[DFT (PBEsol)] ScLa₂Y in I-4m2, #119: unit-cell volume = 244.7 Å³, number of formula units Z = 2, volume per atom = 30.58 Å³
[DFT (PBEsol)] lithium selenogallate (LiGaSe₂) in P-4m2, #115: conventional cell volume (4 atoms) = 90.96 Å³
[DFT (PBE)] TaMo in R-3m, #166: cell volume V (hexagonal axes, 6 atoms) = 104.1 Å³
[DFT (PBEsol)] europium disilicide (EuSi₂) in I4₁/amd, #141: unit cell volume (Z = 4) = 234.9 Å³, volume per atom = 19.58 Å³
[DFT (r2SCAN)] Y₃AgCu₂ in P4/mmm, #123: unit cell volume = 130.9 Å³, number of formula units Z = 1, volume per atom = 21.81 Å³
[DFT-LDA] Hf₃SSe₅ in P3m1, #156: unit cell volume (9 atoms) = 206.0 Å³
[r2SCANh] EuIn15Te7Se16I in P1: unit-cell volume (40 atoms) = 1442 Å³, volume per atom = 36.06 Å³
[PBE+D3(BJ)] cubic double perovskite caesium silver indium bromide: conventional cell volume (Z = 4) = 1347 Å³
[DFT (r2SCAN)] Ba₂ZnBi₂ in Cmc2₁, #36: volume of the conventional unit cell (20 atoms) = 770.6 Å³
[DFT (r2SCAN)] Sc₆As₂PTe₃ in C2/m, #12: cell volume (24 atoms) = 542.4 Å³
[HSEsol] AgCu₈ in I4/mmm, #139: cell volume = 218.2 Å³, number of atoms in the cell = 18, volume per atom = 12.12 Å³
[DFT (r2SCAN)] Ni₄ZnSb in C2/m, #12: volume of the conventional unit cell (12 atoms) = 148.4 Å³